## ordered YAl₀.₅Ga₀.₅O₂S (I4mm)
WC results
conduction-band effective mass: 0.29 m_e

## ordered TiIn₀.₅Ga₀.₅ (P4/mmm)
DFT (PBEsol) results
remark: without LO-TO splitting
highest phonon wavenumber at q = 0 (without LO–TO splitting): 265 cm-1

## CrNi₁₄Al (P4/mmm)
DFT (r2SCAN) results
intraband plasma frequency: 4.03 eV
r.m.s. Fermi speed: 2.75 ×10⁵ m/s
ρ0 × λ: 10.8 ×10⁻¹⁶ Ω m²
lowest Drude plasma frequency: 3.34 eV
largest principal value of ωp: 4.33 eV
ρλ product along the best axis: 9.70 ×10⁻¹⁶ Ω m²

## Rb₂NaGdH₆ (Fm-3m)
DFT (r2SCAN) results
remark: the magnetic order is undecided
energetic preference for ferromagnetism over the lowest-lying alternative ordering: 0.0 meV per magnetic atom

## LiScCuAl (F-43m)
DFT (r2SCAN) results
electronic DOS in a window of about ±0.2 eV centered on the Fermi energy: 0.107 states/eV per atom

## (100) CoAu₈ surface (I4/mmm), film 17.4 angstroms in thickness
DFT (r2SCAN) results
remark: not the ground state
workfunction: 4.96 eV

## PrCuGe₂ (Cmcm)
DFT (r2SCAN) results
volume-specific absorption cross-section σ_abs/V of a small sphere in H₂O (400–700 nm): 15 μm²/μm³
volume-specific absorption cross-section σ_abs/V of a small sphere in H₂O (700–1350 nm): 4.2 μm²/μm³

## Pd₃SbO₈ (R-3m), neutral oxygen interstitial, 24 atoms/cell
DFT (r2SCAN) results
greatest distance moved by any host atom: 0.630 Å

## MgTiO₃ (magnesium metatitanate) (Cmc2₁)
r2SCAN+D3(BJ) results
low-frequency dielectric constant: 95.4
experiment: MgTiO3 (R-3): static permittivity = 17

## RbPd(SO₄)₂ (C2/m)
DFT (r2SCAN) results
volume: 14.9 Å³ per atom

## AgSb₂ (P-3m1), 121Sb Mössbauer spectrum
r2SCAN+rVV10 results
Sb Mössbauer isomer shift with respect to InSb: -1.89 mm/s
quadrupole coupling eQV_zz at the Sb site: -0.34 mm/s
electric field gradient (EFG) Vzz at antimony nuclei: 0.78 ×10²¹ V/m²
ηQ(Sb): 0.00

## La₆MgGe₂S₁₄ (P3)
DFT (r2SCAN) results
dE_g/dP: -23.1 meV/GPa
calculated band-gap deformation potential dE_g/d ln V: 1.48 eV
calculated volume deformation potential of the minimum direct band gap: 0.58 eV
bulk modulus (K): 64.1 GPa